compound & space group & system & functional & remark & specific surface energy [J/m²] \\
\hline
PtIn intermetallic & #12 & (31$\bar{3}$) slab & r²SCAN & - & 1.08 \\
Ti$_{3}$Au$_{4}$ intermetallic & #139 & (100) slab, 5.0 Å thick film & r²SCAN & doubtful & 1.84 \\